At the HSE06 level, Coᵢ migration in wurtzite beryllium monoxide (+1 charge state, unpaired electrons: 2) shows a migration barrier (within the (0 0 1) plane) of 0.94 eV.
According to AM05, tetragonal AuY₂Mg (1 1 0) (P4/mmm, #123) (d_slab = 5.2 Å) (remark: doubtful: it includes the strain energy of another functional's geometry) has a surface energy of 1.21 J/m².